Computed values

r²SCAN run on PdRhO2 in R-3m, (01-12) surface, ending in O over PdRh finished: tensile surface stress averaged over directions = 1.2 N/m
r2SCAN+rVV10 run on Sc4GeTe4 in C2/m, (001) surface, ending in Te over Sc finished: tensile surface stress averaged over directions = 0.2 N/m
r²SCAN run on D019 Mn3Ga in P63/mmc, (10-10) surface, ending in MnGa over 2 Mn finished: tensile surface stress averaged over directions = 1.1 N/m
r2SCAN+rVV10 run on K4HgAs2 in R-3m, (10-11) surface, ending in K over K and As finished: tensile surface stress averaged over directions = 0.4 N/m
r2SCAN+rVV10 run on ordered Mg0.2Hg0.8Te in I-4m2, No. 119, (1110)-oriented surface, terminated by MgHg4Te5 over MgHg4Te5 finished: tensile surface stress averaged over directions = 0.3 N/m
r²SCAN run on SrPd3O4 in Pm-3n, (100) surface, ending in half a plane of SrPd2 over PdO4 finished: tensile surface stress averaged over directions = 1.4 N/m
r²SCAN run on Hf2CuSb3 in P-4m2, (110) surface, ending in half a plane of Hf2Sb2 over CuSb finished: tensile surface stress averaged over directions = -0.6 N/m
r²SCAN run on YbPdAl in Pnma, (001) surface, ending in Yb over Pd finished: tensile surface stress averaged over directions = 1.2 N/m
r²SCAN run on CdLuNi4 in F-43m, No. 216, (110)-oriented surface, terminated by half a plane of Ni over LuNi2Cd finished: tensile surface stress averaged over directions = 1.6 N/m
r²SCAN run on Ni3Pt3Sc2 in Pmmm, No. 47, (112)-oriented surface, terminated by Ni3Pt3Sc2 over Ni3Pt3Sc2 finished: tensile surface stress averaged over directions = 2.1 N/m
r2SCAN+rVV10 run on Se5Y6 in C2/m, No. 12, (10-1)-oriented surface, terminated by Se5Y6 over Se5Y6 finished: tensile surface stress averaged over directions = 1.7 N/m
r²SCAN run on Ir2La3 in R-3, No. 148, (10-11)-oriented surface, terminated by Ir over La and La finished: tensile surface stress averaged over directions = 0.2 N/m
r²SCAN run on Ga2LaNiPt in P4/nmm, No. 129, (103)-oriented surface, terminated by NiGa over Pt finished: tensile surface stress averaged over directions = 1.1 N/m
r2SCAN+rVV10 run on Ba3Ag4Bi4 in Immm, (001) surface, ending in half a plane of BaBi2 over Ba finished: tensile surface stress averaged over directions = 0.8 N/m
r²SCAN run on Fe5Ir in Cmmm, No. 65, (010)-oriented surface, terminated by 2 Fe over FeIr finished: tensile surface stress averaged over directions = 1.0 N/m
r²SCAN run on CdZnS2 in Pmc21, (110) surface, ending in CdZnS2 over CdZnS2 finished: tensile surface stress averaged over directions = 0.1 N/m
r²SCAN run on Ge2SrZn2 in I4/mmm, No. 139, (001)-oriented surface, terminated by half a plane of Sr over Ge finished: tensile surface stress averaged over directions = 2.1 N/m
r²SCAN run on In2OY4 in P2_1/m, No. 11, (10-1)-oriented surface, terminated by O over Y finished: tensile surface stress averaged over directions = 1.1 N/m
r²SCAN run on BaSi2Zn2 in I4/mmm, No. 139, (001)-oriented surface, terminated by half a plane of Ba over Si finished: tensile surface stress averaged over directions = 2.0 N/m
r²SCAN run on Al8Fe3 in C2/c, No. 15, (10-1)-oriented surface, terminated by 2 Al over Al finished: tensile surface stress averaged over directions = -0.3 N/m
r²SCAN run on Cu2TiTe3 in C2/m, (100) surface, ending in Cu over 2 Te finished: tensile surface stress averaged over directions = -0.3 N/m
r²SCAN run on Cu2LiSi in Fm-3m, No. 225, (110)-oriented surface, terminated by Cu2LiSi over Cu2LiSi finished: tensile surface stress averaged over directions = 0.7 N/m
r²SCAN run on A15 SbTi3, (100)-oriented surface, terminated by half a plane of Ti over Ti2Sb finished: tensile surface stress averaged over directions = 1.3 N/m
r2SCAN+rVV10 run on C20H26O16Zn2 in P-1, No. 2, (100)-oriented surface, terminated by Zn over O finished: tensile surface stress averaged over directions = -0.1 N/m
r²SCAN run on TiSe (titanium(II) selenide) in Pnma, No. 62, (101)-oriented surface, terminated by Se over Ti2Se finished: tensile surface stress averaged over directions = 2.0 N/m
r²SCAN run on NdMnB4 in Pbam, (110) surface, ending in NdB over B finished: tensile surface stress averaged over directions = 2.4 N/m
r²SCAN run on Al2Eu3P4 in C2/c, No. 15, (110)-oriented surface, terminated by Eu over P finished: tensile surface stress averaged over directions = 0.4 N/m
r²SCAN run on CaLaBiFeO6 in Pc, (010) surface, ending in O over O and CaO finished: tensile surface stress averaged over directions = 0.9 N/m
r²SCAN run on InLa2Ni2 in P4/mbm, No. 127, (201)-oriented surface, terminated by Ni over La finished: tensile surface stress averaged over directions = 1.0 N/m
r²SCAN run on AlCFe3 in R-3m, No. 166, (01-12)-oriented surface, terminated by half a plane of Fe over FeAlC finished: tensile surface stress averaged over directions = 1.6 N/m
r²SCAN run on Ba2O3Pd in Immm, No. 71, (001)-oriented surface, terminated by O over Ba finished: tensile surface stress averaged over directions = 2.0 N/m
r²SCAN run on Fe2Si (diiron silicide) in P-3m1, No. 164, (0001)-oriented surface, terminated by half a plane of Fe over Si finished: tensile surface stress averaged over directions = 0.2 N/m